Calculated properties

When L12 NbAl$_{3}$ is calculated with DFT (r2SCAN), the volume of the unit cell (Z = 1) is 62.80 Å³.

We ran hybrid DFT (HSE06) on 6H-SiC in P63mc and found that its volume of the unit cell is 123.4 Å³, its number of formula units Z is 6 and its volume per atom is 10.28 Å³.

We ran DFT (r2SCAN) on Ru$_{7}$RhPt$_{2}$ in R3m and found that its volume of the unit cell (hexagonal axes) is 416.7 Å³ and its number of atoms in the cell is 30.

When La$_{2}$AgCu in Amm2 is calculated with PET-OMat-S (machine-learned potential), the volume of the unit cell (Z = 2) is 215.4 Å³.